First-principles data

Q: What does DFT-r2SCAN give for Mn2CoNi2PtAl2 (space group P-4m2)?
A: The calculated E_gap with SO coupling is 0.00 eV.

Q: What does r2SCAN+rVV10 give for Hf(HPO3)2 (space group P-3m1)?
A: The electron DOS effective mass is 0.99 m0, the 300 K effective density of conduction-band states N_C is 2.5e+19 per cm³, the energy separation between the two lowest conduction bands is 0.39 eV, the hole effective mass is 2.0 m0, the m_dh* is 2.5 m0 and the effective DOS N_v (T = 300 K) is 9.9e+19 per cm³.

Q: What does DFT-r2SCAN give for Mg3Cd3S4Se2 (space group P4mm)?
A: The m_e* is 0.30 m0.

Q: What does r2SCAN+rVV10 shifted to the HSE06 gap give for YAs3S6 (space group P2_1/m)?
A: The long-wavelength index of refraction is 3.08, the electronic contribution to the dielectric constant is 9.46, the refractive index n (λ = 589 nm) is 3.67, the Δn (long-wavelength limit) is 0.476, the 589 nm birefringence is 1.009 and the photon energy hν at the 1 per micron onset of direct absorption is 1.83 eV.

Task: estimate the r2SCAN+rVV10 with HSE06 band edges result for a WS2/CdPSe3 heterobilayer.
Answer: CBO (top layer − the bottom layer) 0.0598 eV

Q: What does r2SCAN with HSE06 band edges give for a missing Ga atom in GaAl3P4 (space group P-43m) (remark: further charges may be stable)?
A: The transition level ε(2-/3-) measured from the VBM is 1.74 eV and the transition level ε(2-/3-) measured down from the CBM is 0.58 eV.

Q: What does DFT-HSE06 give for Fe3CoSi4 (space group R3) (+3.6% biaxial strain in the (0001) plane)?
A: The calculated band gap is 0.00 eV.

Task: estimate the r2SCAN+rVV10 result for Cs2PtCl4 (cesium tetrachloroplatinate) (space group P4/mmm).
Answer: mean Bader basin volume V_Bader of Cs 37.1 Å^3, mean Bader basin volume V_Bader of Pt 26.8 Å^3 and mean Bader basin volume V_Bader of Cl 31.1 Å^3

Task: estimate the DFT (LDA) result for MgAu5As (space group P4/mmm) (remark: doubtful).
Answer: DOS within ~0.2 eV of E_F 0.318 states/eV per atom

Task: estimate the G₀W₀@r2SCAN (with r2SCAN's spin-orbit coupling added) result for RbBa2SiO4F (space group I4/mcm).
Answer: calculated min. direct gap (G0W0, incl. SOC) 7.43 eV and calculated E_g,dir − E_g (G0W0+SOC) 0.26 eV

Task: estimate the DFT-r2SCAN result for S on N's site next to S on N's site in wurtzite AlN (space group P63mc) (remark: at or just beyond a band edge in HSE06).
Answer: transition level ε(-/2-) measured from the VBM 5.44 eV

Q: What does r2SCAN+rVV10 give for C16H28N2O5 (space group P1)?
A: The energy above the ground-state hull is 164 meV per atom, the crystal binding energy relative to isolated atoms is 4.45 eV/atom and the mass per unit volume is 1.30 g/cm³.

Task: estimate the DFT-r2SCAN result for Cu2HfAl (space group P6_3/mmc).
Answer: imaginary dielectric function ε_2 (interband only) at 3 eV 15 and imaginary dielectric function ε_2 (interband only) at 5 eV 11

Q: What does r2SCAN with HSE06 band edges give for Pm substituting for Hf in Hf3SnO8 (space group P2) (site 1c at 0.5 0.5 0) (remark: 4f levels left out)?
A: The transition level ε(0/-) measured from the VBM is 1.03 eV and the transition level ε(0/-) measured down from the CBM is 4.48 eV.

Task: estimate the DFT (LDA) result for Co3Ni5Ge4 (space group P3m1) (remark: doubtful: it includes the strain energy of another functional's geometry).
Answer: E_f -0.25 eV/atom

Q: What does DFT-r2SCAN give for La2MgPdO6 (space group R-3) (at 300 K)?
A: The cubic anharmonic force as a percentage of the harmonic force at classical thermal displacements is 14, the percentage of the inverse lifetime of heat-carrying phonons due to four-phonon collisions is 31 and the coherences' conductivity κ_C as a percentage of total lattice thermal conductivity is 24.

Q: What does DFT-r2SCAN give for RbNa2GeF8 (space group P2/m)?
A: The magnitude of C_Q(Na) is 2.13 MHz, the highest NQR transition frequency for Na is 1.13 MHz, the V_zz(Ge) is -0.48 ×10²¹ V/m², the asymmetry parameter of the electric field gradient at Ge is 0.71, the magnitude of C_Q(Ge) is 2.27 MHz and the highest NQR transition frequency for Ge is 0.363 MHz.

Q: What does DFT-r2SCAN give for Sc6Ga2CO (space group P4/mmm)?
A: The E_f is -1.23 eV/atom.

Task: estimate the DFT-HSE06 result for Li2Co(CO3)2 (space group Fdd2).
Answer: calculated band gap 5.11 eV

Q: What does PET-OMat-S (machine-learned potential) give for La4Ag2InGa (space group R-3m) (remark: without LO-TO splitting)?
A: The highest phonon wavenumber at q = 0 (without LO–TO splitting) is 124 1/cm.

Task: estimate the HSE06+D3(BJ) result for AuCl2 (gold(I,III) chloride) (space group Cmce).
Answer: calculated band gap 0.00 eV

Q: What does DFT-HSE06 give for KCuVCl6 (space group C2)?
A: The calculated band gap is 2.48 eV.

Task: estimate the r2SCAN+rVV10 result for Tl2Nb3Br9 (space group C2/m) (at 300 K).
Answer: lattice thermal conductivity 0.39 W/(m K), isotopically pure lattice thermal conductivity 0.39 W/(m K), κ_ph with boundary scattering for 100 nm grains 0.33 W/(m K), lattice heat diffusivity 0.28 mm²/s, isochoric volumetric heat capacity 1.39 MJ/(m³ K) and heat-capacity-weighted anharmonic linewidth (% of frequency) 3.0

Q: What does DFT-HSE06 give for interstitial H in Zn3InGaO6 (space group R3m)?
A: The transition level ε(+/0) measured from the VBM is 2.77 eV and the transition level ε(+/0) measured down from the CBM is 0.03 eV.

Q: What does r2SCAN+U+rVV10 give for MnGe2I6 (space group P-31m)?
A: The largest sphere-integrated spin magnetisation is 4.62 μ_B.

Task: estimate the DFT-r2SCAN result for Y8Ag2Zn (space group C2/m) (remark: metallic, and in good metals electrons carry most of the heat).
Answer: bulk/shear modulus ratio 2.08, speed of sound (longitudinal) 3.97 km/s, shear wave velocity 2.15 km/s, average elastic wave velocity v_m 2.40 km/s, T_Debye 236 K and minimum phonon thermal conductivity 0.50 W/(m K)

Task: estimate the DFT-r2SCAN result for Ba2ScTcO6 (space group C2/m).
Answer: volume per atom 14.3 Å³ per atom

Q: What does r2SCAN+U give for the (100) facet of chrysoberyl (beryllium aluminate)?
A: The E_vac − E_VBM is 6.10 eV.

Q: What does r2SCAN+rVV10 shifted to the HSE06 gap give for C24H26Co (space group P-1)?
A: The long-wavelength index of refraction is 1.82, the electronic contribution to the dielectric constant is 3.30, the refractive index n (λ = 589 nm) is 1.90, the Δn (long-wavelength limit) is 0.246, the 589 nm birefringence is 0.323 and the photon energy hν at the 1 per micron onset of direct absorption is 2.66 eV.

Q: What does DFT-r2SCAN give for BaCaAuN (space group Cmcm)?
A: The bulk/shear modulus ratio is 1.87, the speed of sound (longitudinal) is 3.50 km/s, the shear wave velocity is 1.95 km/s, the average elastic wave velocity v_m is 2.17 km/s, the T_Debye is 225 K and the minimum phonon thermal conductivity is 0.50 W/(m K).

Q: What does DFT-r2SCAN give for CuGeF6 (space group P-1)?
A: The elastic stiffness constant C45 is -3.2 GPa, the elastic stiffness constant C46 is 7.3 GPa and the elastic stiffness constant C56 is 17.4 GPa.

Task: estimate the DFT-r2SCAN result for La3Zn4Ge4 (space group C2/m).
Answer: 5d-projected electron count per La site in the occupied bands 2.4, DOS-weighted average of E − E_F over occupied La 5d states -2.36 eV, 4f-projected electron count per La site in the occupied bands 0.2, DOS-weighted average of E − E_F over occupied La 4f states -1.79 eV, 3d-projected electron count per Zn site in the occupied bands 9.9 and DOS-weighted average of E − E_F over occupied Zn 3d states -7.75 eV